tetragonal Mg$_2$TiRh$_4$Ge in P4/mmm by DFT-r2SCAN → energy above the hull (EAH) 1 meV per atom, cohesive energy of the solid 4.97 eV atom⁻¹, density of states at the Fermi level 0.26 per eV per atom, γ$_{bare}$ 4.80 mJ/(mol K²), theoretical density 8.51 g/cm3
orthorhombic WRu$_2$Cu in Pmmm by PBEsol+DMFT → Sommerfeld constant 4.628 mJ/(mol K²)